DFT results

Crystal & Symmetry & Functional & Result \\
\hline
CaMgZn & I4mm & PET-OMat-S (machine-learned potential) & volume of the conventional unit cell (6 atoms) 147.2 Å³ \\
VNbSe$_{5}$ & C2 & r²SCAN & cell volume (Z = 4) 651.3 Å³; volume per atom 23.26 Å³ \\
TaSbI & P$\bar{6}$m2 & r2SCAN+D3(BJ) & unit-cell volume 315.8 Å³; number of atoms in the cell 12 \\
IrFeLaSi$_{2}$ & I$\bar{4}$m2 & HSE06 & unit-cell volume (Z = 2) 168.7 Å³ \\